Calculations on Cu2ZrSe2Te (space group Imm2) with GGA-PBEsol yield a unit cell volume of 282.3 Å³ and a number of formula units Z of 2.

Calculations on NiAgCuAl (space group F-43m) with GGA-PBE yield a volume of the conventional unit cell of 218.1 Å³, a number of atoms in the cell of 16 and a volume per atom of 13.63 Å³.

Calculations on NbAg (space group Pm-3m) with GGA-PBEsol yield a unit cell volume of 34.70 Å³ and a number of formula units Z of 1.

Calculations on MgCdS2 (space group P-4m2) with r²SCAN yield a unit cell volume of 95.92 Å³ and a number of atoms in the cell of 4.